According to DFT-r2SCAN, Mn3NiP2 in P-62m (remark: the magnetic order is undecided) has a magnetic moment of 4.58 μB per formula unit.
At the r2SCAN+rVV10 level, Cu$_2$Mo$_2$Te$_5$ in P3 shows a magnetic moment per formula unit of 0.00 μB.
According to DFT-HSE06, Li$_6$TaSb$_{17}$O$_{48}$ in P1 has a magnetic moment of 0.00 μB per formula unit.
At the DFT-r2SCAN level, Be$_2$SiO$_4$ in P2$_1$/c shows a magnetic moment of 0.00 μB/formula unit.